{"compound": "C₃₄H₄₂Cl₂N₂", "space_group": "#2", "method": "r2SCAN+rVV10", "energy above the convex hull [meV atom⁻¹]": 142, "cohesive energy per atom [eV/atom]": 4.76, "density [g/cm3]": 1.35}
{"compound": "RhSbSe", "space_group": "P213", "method": "r²SCAN", "energy above the convex hull [meV atom⁻¹]": 0.0, "cohesive energy per atom [eV/atom]": 4.14, "density [g/cm3]": 8.36, "DFT+SOC formation energy [eV/atom]": -0.633, "experimental value": "density 8.56 g/cm³ (pyrite type, 298 K, ordered, X-ray density)"}
{"compound": "KNaAgF6", "space_group": "C2", "method": "r²SCAN", "energy above the convex hull [meV atom⁻¹]": 25, "cohesive energy per atom [eV/atom]": 3.07, "density [g/cm3]": 3.04}
{"compound": "YbAgO₂", "space_group": "#166", "method": "r²SCAN", "energy above the convex hull [meV atom⁻¹]": 0.0, "cohesive energy per atom [eV/atom]": 4.88, "density [g/cm3]": 8.23, "DFT+SOC formation energy [eV/atom]": -2.267}